Simulation summary

Calculations on Sr3Ta6Si4O26 (space group P-62m, no. 189) with HSE06 yield a computed band gap of 4.8 eV. With HSE06, we obtain for pyrite CoS2 a computed band gap of 0.1 eV. In experiments on it, the band gap is 0 eV (a metal, no gap). With HSE06, we obtain for Y2P4O13 (space group C2/c) a computed band gap of 7.3 eV. With LDA, we obtain for C10H12Sb2O4 (space group P-1, no. 2) a computed band gap of 3.5 eV. With HSE06, we obtain for wadsleyite (Mg2SiO4) (space group Imma, no. 74) a computed band gap of 6.7 eV. When Mg2SiO4 (forsterite, Pnma) is measured, the band gap is 8.7 eV (300 K, normal-incidence specular reflectance). With WC, we obtain for La3AlO (lanthanum aluminum oxide) (space group P4/mmm, no. 123) a computed band gap of 0.0 eV. Calculations on C2H6Cl2SSe (space group P21) with HSE06+D3 yield a computed band gap of 3.9 eV. With r2SCAN, we obtain for the Cr-Rh-Pt compound Cr6Rh5Pt (space group Immm, no. 71) a computed band gap of 0.0 eV. With rSCAN, we obtain for Mn3B4 (manganese boride) (space group Immm, no. 71) (at 16 gigapascals) a computed band gap of 0.0 eV. Experimentally, Mn3B4 (Immm) at ambient pressure has a band gap of 0 eV (metallic, no gap). Calculations on FrAgCu2Te2 (francium silver copper telluride) (space group C2/m, no. 12) with HSE06 yield a computed band gap of 2.4 eV. With HSE06, we obtain for C15H20Cl2SiZr (space group P-1) a computed band gap of 3.8 eV. With HSE06, we obtain for Sb3O4Cl (space group P2/c, no. 13) a computed band gap of 3.9 eV. With r²SCAN+rVV10, we obtain for LiTi3Se6 (lithium titanium selenide) (space group P-3m1, no. 164) a computed band gap of 0.0 eV. Calculations on Mg3BeSeTe3 (space group Pmm2, no. 25) with HSE06 yield a computed band gap of 2.9 eV. With HSE06, we obtain for ordered Mg0.5Zn0.5S0.25Te0.75 (space group Pm, no. 6) a computed band gap of 1.6 eV. Calculations on Ga2AlAs3 (gallium aluminum arsenide) (space group Pmn21, no. 31) with HSE06 yield a computed band gap of 1.9 eV. Calculations on the (100) surface of Sr-Mg-Pt-In compound SrMg2PtIn (space group I4mm, no. 107) (10.9 Å thick) with HSE06 yield a computed band gap of 0.0 eV. Calculations on K3Ac2BiS6 (potassium actinium bismuth sulfide) (space group C2/m, no. 12) with HSE06 yield a computed band gap of 3.8 eV. With r2SCAN, we obtain for the (10-10) surface of Sr-Ag-In compound Sr2Ag3In6 (space group P-62m, no. 189) (21.9 Å thick) a computed band gap of 0.0 eV. With HSE06, we obtain for Ge2STe (space group R3m) a computed band gap of 0.9 eV. Calculations on the Sr-Rh-Ga compound Sr3Rh2Ga (space group Pnma, no. 62) with r2SCAN yield a computed band gap of 0.0 eV. Calculations on CdGeBi2 (space group I-42d) (on the lattice of CdPbBi2) with HSE06 yield a computed band gap of 0.0 eV. With HSE06, we obtain for Na3Fe3(PO4)4 (space group C2/c, no. 15) a computed band gap of 3.8 eV. With MS-B86bl, we obtain for Ga3AlPSb3 (space group R3m) (+1% biaxial strain in the (0001) plane) a computed band gap of 0.0 eV.